Calculated properties

RbCoS2O8 (P-1, #2) by r2SCAN+U => antiferromagnetic ordering temperature 13 K, MFA critical temperature T_c 34 K, Curie–Weiss temperature -28 K, magnon bandwidth 4.8 meV, maximum magnon propagation speed 2.8 km/s
SnHfCu2 (P63/mmc, #194) by r2SCAN meta-GGA => mean atomic volume 16.5 Å^3/atom
wurtzite GaSb by r2SCAN+rVV10 => specific heat at constant volume at 298 K 0.248 kJ/(kg K)
Lu3TeS2 (P-3m1, #164) by DFT (PBEsol) => bulk elastic modulus 94 GPa
ZrSiO4 (I41/amd) by HSE06 hybrid DFT => cell parameter a 6.616 angstrom, cell parameter along the c axis 5.973 angstrom, ρ_calc 4.657 g/cm^3, mean nearest-neighbor separation 1.708 angstrom, avg. distance from Zr to its 8 NNs 2.200 angstrom [experiment: a = 6.607, c = 6.009 Å (zircon, natural, slightly radiation-damaged, R200 size fraction, X-ray powder diffraction), density = 4.7 g/cm³ (α)]
Au2Zn2CuAgSi2Te8 (P1, #1) by phonons at Γ and the response to a field (r2SCAN) => DC dielectric constant specified in the AMSET settings 13.5, effective polar optical phonon energy ħω_po 12 meV
Sr3SbP (P21/c, #14) by r2SCAN+rVV10 => m_e* at 9° from [101] 0.25 mₑ, m_e* at 11° from [10−1] 0.28 mₑ, electron effective mass along the b axis 0.52 mₑ
FeCrB (Ima2, #46) by r2SCAN meta-GGA => reflectance (λ = 450 nm) 53 %, reflectance (λ = 550 nm) 57 %, reflectance (λ = 633 nm) 56 %, reflectance (λ = 650 nm) 56 %